Simulation summary

At the r²SCAN+U level, MnSnTeO<sub>6</sub> (P321, no. 150) shows an avg. on-site spring constant k of Mn of 124 N/m, an avg. on-site spring constant k of Sn of 402 N/m, an avg. on-site spring constant k of Te of 746 N/m and an avg. on-site spring constant k of O of 237 N/m. According to MACE-MPA-0 (machine-learned potential), HfMnCoRh (F-43m, no. 216) (uniaxially strained by +0.5% along [001]) has a strain energy per atom of 0.101 meV atom⁻¹ and a σ<sub>uniaxial</sub> (tensile > 0) of 0.425 GPa. At the r²SCAN+U level, CeCoF<sub>6</sub> (R-3m, no. 166) shows a density of states effective mass for electrons of 48 m_0, a N<sub>C</sub> (300 K) of 8.4e+21 cm^-3, a gap to the next-higher conduction band in the same spin channel of 0.03 eV, a m<sub>h</sub>* of 42 m_0, a density of states effective mass of holes of 20 m_0 and an effective density of states in the valence band at 300 K of 2.2e+21 cm^-3. According to r²SCAN+U, NaMo2(PO4)3 (C2) has an antiferromagnetic-to-paramagnetic transition temperature of 21 K, a T<sub>MF</sub> of 43 K, a Curie–Weiss temperature of 6.5 K, a magnon bandwidth of 14 meV, a largest spin-wave velocity of 3.0 km/s and a lowest magnon velocity of 1.3 km/s.